Simulation summary

We ran DFT-PBEsol on the Ta-Nb-Au compound TaNbAu₁₀ (C2/m) and found that its cell volume V is 411.1 Å³ and its number of formula units Z is 2.
We ran optB86b-vdW on the Ru-Rh-Pt compound Ru₂RhPt (P2/m) and found that its conventional cell volume (Z = 1) is 56.04 Å³.
When Heusler Ru₂FeSi is calculated with DFT-r2SCAN, the unit-cell volume is 202.6 Å³ and the number of atoms in the cell is 16.
We ran DFT-r2SCAN on HgBeSe2 (I-42d) and found that its cell volume (16 atoms) is 357.8 Å³.